Lu2MgTiO6 (P21/c)
functional: r²SCAN
cell volume per atom: 10.9 Å^3/atom

PbC12N4H10Cl2 (P-1), hole carriers
functional: HSE06+SOC
maximum PF/τ at 300 K: 9.1 ×10¹⁰ W/(m K² s)
maximum PF/τ at 600 K: 9.7 ×10¹⁰ W/(m K² s)